1. GaMg3N in Pm-3m: r2SCAN, harmonic, at constant volume harmonic heat capacity at 298 K by r2SCAN 107.5 J/(mol K)
2. TbSb3Se6 in P21/m: r2SCAN+rVV10, harmonic, at constant volume harmonic heat capacity at 298 K by r2SCAN 241 J/(mol K)
3. Al2Sr3O6 in I4/mmm: r2SCAN, harmonic, at constant volume harmonic heat capacity at 298 K by r2SCAN 213 J/(mol K) [measured: Al2Sr3O6 (Pa-3): heat capacity = 209.15 J/(mol K) (298 K)]
4. Ti8Mg6N7 in P-3m1: r2SCAN, harmonic, at constant volume harmonic heat capacity at 298 K by r2SCAN 418 J/(mol K)
5. BiSb3Se6 in P21/m: r2SCAN+rVV10, harmonic, at constant volume harmonic heat capacity at 298 K by r2SCAN 243 J/(mol K)
6. Hf2Si3 in P-4m2: r2SCAN, harmonic, at constant volume harmonic heat capacity at 298 K by r2SCAN 111.0 J/(mol K)
7. Nb5ZrC4 in C2/m: r2SCAN, harmonic, at constant volume harmonic heat capacity at 298 K by r2SCAN 191 J/(mol K)
8. Bi3AgO6 in P21/c: r2SCAN, harmonic, at constant volume harmonic heat capacity at 298 K by r2SCAN 214 J/(mol K)